Q: What does r2SCAN with HSE06 band edges give for a substitutional Nb impurity at the Ti site in BaTi<sub>2</sub>O<sub>5</sub> (Pnma) (Wyck. 4c, x/a = 0.27, y/b = 0.25, z/c = 0.9)?
A: The N<sub>unpaired</sub> (q = +1) is 0.00, the N<sub>unpaired</sub> (q = 0) is 1 and the N<sub>unpaired</sub> (q = -1) is 0.00.

Task: estimate the r2SCAN meta-GGA result for K<sub>2</sub>Cd(N<sub>3</sub>)<sub>4</sub> (C2/m).
Answer: elastic modulus c<sub>46</sub> -5.7 GPa

Task: estimate the r2SCAN meta-GGA result for CaLa<sub>5</sub>Zn<sub>4</sub> (P4/mmm).
Answer: elastic modulus c<sub>11</sub> 59.1 GPa, elastic modulus c<sub>12</sub> 27.5 GPa, elastic modulus c<sub>13</sub> 27.8 GPa, elastic modulus c<sub>33</sub> 42.3 GPa, elastic modulus c<sub>44</sub> 27.3 GPa and elastic modulus c<sub>66</sub> 28.1 GPa

Q: What does HSE06 hybrid DFT give for the (0001) surface plane of MnP<sub>2</sub>S<sub>6</sub> (R3) (terminated by 3 S, with P beneath, from the bulk band edges)?
A: The surface ionization potential is 6.73 eV.

Q: What does MS-PBEl give for ZrFeRhGa (F-43m) (+1.5% (001) biaxial strain) (remark: doubtful: the gap is so narrow that the bands may be crossed or inverted)?
A: The theoretical min. direct gap is 0.120 eV.

Task: estimate the r2SCAN+rVV10 result for Ca<sub>3</sub>Sn<sub>2</sub>S<sub>7</sub> (P6<sub>3</sub>) (absolute temperature 300 K).
Answer: force from third-order IFCs as % of that from second-order IFCs at classical thermal displacements 19, percentage contribution of four-phonon processes to the scattering of heat-carrying phonons 6 and wave-like tunneling share of κ<sub>L</sub> in percent 10

Task: estimate the r2SCAN+rVV10 result for a-B<sub>39</sub>H<sub>35</sub>N<sub>26</sub> (1.960 g/cm3) (remark: a learned potential made the glass; this method failed its lab check; its conductivities tend to be low).
Answer: κ<sub>AF</sub> at 300 K 1.05 W/(m K) and thermal diffusivity coefficient at 300 K 0.504 mm²/s

Task: estimate the r2SCAN meta-GGA result for Sr<sub>2</sub>MgSn<sub>6</sub> (P-3m1).
Answer: resistivity–mean free path product along the worst axis 34.8 ×10⁻¹⁶ Ω m²

Task: estimate the r2SCAN meta-GGA result for MgZrAu<sub>2</sub> (P4/mmm).
Answer: mean atoms-in-molecules (AIM) charge on Mg 1.60 e, mean atoms-in-molecules (AIM) charge on Zr 1.56 e and mean atoms-in-molecules (AIM) charge on Au -1.58 e

Q: What does HSE06 hybrid DFT give for the (110) surface plane of FeTiTaO<sub>6</sub> (P4<sub>2</sub>nm) (terminated by 3 O, with Fe<sub>2</sub>Ti<sub>2</sub>Ta<sub>2</sub>O<sub>6</sub> beneath, from the bulk band edges)?
A: The surface electron affinity χ is 4.97 eV.

Task: estimate the r2SCAN meta-GGA result for KTiCd<sub>5</sub> (P1).
Answer: density 6.14 g cm⁻³, ΔE vs. competing phases 47 meV/atom, cohesive energy (E<sub>coh</sub>) 1.62 eV atom⁻¹ and N(E<sub>F</sub>) 0.50 per eV per atom

Task: estimate the r2SCAN shifted to the HSE06 gap result for MnWN<sub>2</sub> (Pbcm).
Answer: theoretical absorption onset energy minus bandgap 0.78 eV, optical absorption edge at 10 μm⁻¹ (direct transitions only) 2.10 eV, linear absorption coefficient (direct transitions, 589 nm) 10 per μm and maximum theoretical PV efficiency for a 0.5-micrometer-thick absorber (direct absorption only) 12.7 %

Task: estimate the r2SCAN+rVV10 result for W3MoS8 (P-6m2).
Answer: maximum phonon wavenumber 473 cm-1, mean vibrational frequency 288 cm-1, Debye temperature from the mean phonon frequency 552 K, width of the largest phonon bandgap 45 cm-1, zero-point energy correction 53.5 meV/atom and gravimetric heat capacity at constant volume (298 K) 0.278 J g⁻¹ K⁻¹

Task: estimate the r2SCAN meta-GGA result for Sr<sub>2</sub>Cu<sub>3</sub>AgAs<sub>4</sub> (P-4m2).
Answer: D(E<sub>F</sub>) 0.37 per eV per atom

Q: What does r2SCAN+rVV10 with HSE06 band edges give for PtSe<sub>2</sub>/SnS bilayer (remark: this method failed a lab check: barrier for holes)?
A: The valence band step from PtSe<sub>2</sub> to SnS is 0.508 eV.

Q: What does r2SCAN meta-GGA give for V<sub>4</sub>ZnAlN<sub>2</sub> (P-6m2)?
A: The average Bader volume of V is 10.4 Å³, the average Bader volume of Zn is 16.6 Å³, the average Bader volume of Al is 15.8 Å³ and the average Bader volume of N is 9.5 Å³.

Task: estimate the r2SCAN meta-GGA result for CoIr (Pmma).
Answer: resistivity–mean free path product along the worst axis 18.4 ×10⁻¹⁶ Ω m²

Q: What does PET-OMAD-S (machine-learned potential) give for Ti<sub>4</sub>TaRu<sub>3</sub>Cu<sub>2</sub> (R3m)?
A: The K<sub>0</sub> is 180 GPa.

Q: What does r2SCAN meta-GGA give for AgBS<sub>2</sub>O<sub>8</sub> (P4/ncc)?
A: The per-atom electron population of the occupied Ag(4d) states is 10, the band center ε_4d − E<sub>VBM</sub> of occupied Ag states is -0.39 eV, the per-atom electron population of the occupied B(2p) states is 1.1, the band center ε_2p − E<sub>VBM</sub> of occupied B states is -8.39 eV, the per-atom electron population of the occupied S(3p) states is 1.3 and the band center ε_3p − E<sub>VBM</sub> of occupied S states is -7.04 eV.

Task: estimate the r2SCAN+rVV10 result for Ho6FeSb2 (P-62m).
Answer: ε<sub>1</sub> at 633 nm 1.7 and imaginary part of the dielectric function at 633 nm 13

Task: estimate the r2SCAN meta-GGA result for V<sub>3</sub>Te (Pm-3n).
Answer: magnetic moment 0.00 Bohr magnetons per atom

Q: What does r2SCAN meta-GGA give for NbMoPt<sub>6</sub> (Pmm2)?
A: The V/N is 15.4 Å3/atom.

Q: What does r2SCAN with HSE06 band edges give for a Ga self-interstitial in Ga<sub>2</sub>GeO<sub>5</sub> (Cmcm) (under the most favorable growth conditions for the defect) (remark: further charges may be stable)?
A: The formation energy in the +3 charge state with the Fermi level at the valence band maximum is -7.15 eV.

Q: What does r2SCAN+rVV10 give for Cs<sub>3</sub>Sn<sub>2</sub>Br<sub>4</sub>Cl<sub>3</sub> (Immm)?
A: The V/N is 38.2 Å3/atom.